Calculated properties

PET-OMat-S (machine-learned potential) predicts that LiYbAg2P2 in P-3m1 has a unit cell volume of 104.0 Å³ and a number of atoms in the cell of 6.
GGA-PBEsol gives Cd6Te4SSe in Cm a unit-cell volume (Z = 2) of 754.9 Å³.
PET-MAD-S 1.6 (machine-learned potential) gives Mg2PbF6 in P-31m a cell volume (9 atoms) of 126.1 Å³.
DFT-LDA gives PtPdGeSi in P4mm a unit cell volume of 58.76 Å³ and a number of atoms in the cell of 4.
MACE-MPA-0 (machine-learned potential) gives NaMgPO3 in Cmcm a conventional cell volume of 306.5 Å³ and a number of formula units Z of 4.
r²SCAN predicts that B7NP6 in I-4m2 has a unit cell volume of 302.1 Å³ and a number of atoms in the cell of 28.
r²SCAN gives HfZr2N3 (hafnium zirconium nitride) in P-3m1 a cell volume of 71.40 Å³, a number of atoms in the cell of 6 and a volume per atom of 11.90 Å³.
GGA-PBEsol gives PdCo2NiGe2 (palladium cobalt nickel germanide) in P3m1 a unit cell volume of 72.25 Å³ and a number of atoms in the cell of 6.
PET-MAD-S 1.6 (machine-learned potential) predicts that M'-YTaO4 in P2/c has a volume of the unit cell of 147.0 Å³ and a number of formula units Z of 2.
r²SCAN gives Zr5C4 (zirconium carbide) in P-1 a unit cell volume (Z = 2) of 262.8 Å³.
GGA-PBEsol gives CuAgCdSiSe2Te2 in C2 a volume of the unit cell of 416.9 Å³ and a number of atoms in the cell of 16.
r²SCAN+D3(BJ)-ATM gives ScAlO3 (scandium aluminum oxide) in R-3 a volume of the conventional unit cell (hexagonal axes, Z = 6) of 299.1 Å³ and a volume per atom of 9.972 Å³.